First-principles data

r²SCAN gives Pt3In7 (Im-3m) a Re εr at 633 nm wavelength of -1.2 and an ε″(633 nm) of 25.